Simulation summary

r²SCAN+U run on BaGe2VO6 (C2/c, monoclinic) finished: unit cell volume (Z = 4) = 542.4 Å³
DFT (r2SCAN) run on In5Al2N5Sb2 (R3m, rhombohedral) finished: unit cell volume (hexagonal axes, Z = 3) = 783.6 Å³
DFT (r2SCAN) run on Sn3Pb3C4Ge2 (Cm, monoclinic) finished: volume of the conventional unit cell = 505.1 Å³, number of formula units Z = 2
MACE-MPA-0 (machine-learned potential) run on CeZr3 (Pm-3m) finished: unit cell volume = 97.78 Å³, number of formula units Z = 1
DFT-PBE run on TiPtSi2 (Pmn21) finished: cell volume V (8 atoms) = 117.4 Å³, volume per atom = 14.67 Å³
r²SCAN+SOC run on NaAuZn2Sn (I4mm, tetragonal) finished: unit cell volume = 205.6 Å³, number of formula units Z = 2, volume per atom = 20.56 Å³
r²SCAN+rVV10 run on Cs2Pt3Po4 (Fmmm, orthorhombic) finished: volume of the unit cell (Z = 4) = 1252 Å³
AM05 run on rock-salt HgS (Fm-3m) finished: volume of the conventional unit cell (8 atoms) = 163.3 Å³, volume per atom = 20.42 Å³
MACE-MPA-0 (machine-learned potential) run on Cu2FeI4 (I-42m, tetragonal) finished: unit cell volume = 459.3 Å³, number of atoms in the cell = 14
DFT (r2SCAN) run on Ba4Mg(CN2)4F2 (P21/c) finished: volume of the conventional unit cell = 572.7 Å³, number of formula units Z = 2
PET-OMAD-S (machine-learned potential) run on SrCaAgP (F-43m, cubic) finished: unit-cell volume (16 atoms) = 381.5 Å³
OFR2 run on La2Rh2Sb (Immm, orthorhombic) finished: unit-cell volume (Z = 2) = 227.1 Å³